Simulation summary

According to DFT-PBEsol, Zn3FeS4 in I-42m has a ΔE_f of -0.64 eV per atom.

According to DFT-r2SCAN, Cr₂Ni₆Ru in C2/m has an unscreened plasma frequency of 2.20 eV, an rms electron group velocity at E_F of 1.42 ×10⁵ m/s, a bulk resistivity × electron mean free path of 16.1 ×10⁻¹⁶ Ω m², a ħω_p,min of 1.94 eV, a largest principal plasma frequency of 2.51 eV and a ρλ product along the best axis of 12.8 ×10⁻¹⁶ Ω m².

According to DFT-r2SCAN, V₃Zn₃C in Fd3̄m has an unscreened plasma frequency of 1.19 eV, an rms electron group velocity at E_F of 1.66 ×10⁵ m/s and a bulk resistivity × electron mean free path of 61.7 ×10⁻¹⁶ Ω m².

According to HSE06 + SOC, the junction between ZnSe₁₋ₓTeₓ (x = 0.1875) and ZnₓCd₁₋ₓS (x = 0.375) (substrate: GaAs(001)) has a conduction band offset ΔE_c (positive if lower in ZnSe₀.₈₁₂₅Te₀.₁₈₇₅) of -0.580 eV, a valence band offset ΔE_v (positive if lower in Zn₀.₃₇₅Cd₀.₆₂₅S) of 1.004 eV, a theoretical energy gap of ZnSe₀.₈₁₂₅Te₀.₁₈₇₅ of 2.006 eV and a theoretical energy gap of Zn₀.₃₇₅Cd₀.₆₂₅S of 2.430 eV.